Q: What does DFT-LDA give for Sn2Sb2Se5 [Cm, #8]?
A: The cell volume V is 483.3 Å³ and the number of atoms in the cell is 18.